crystal	symmetry	method	result
La2Y3Si4	P21/c	r2SCAN	magnetic moment at the La site 0.09 μ_B
Fe3Te4	R-3	r2SCAN	magnetic moment at the Fe site 2.68 μ_B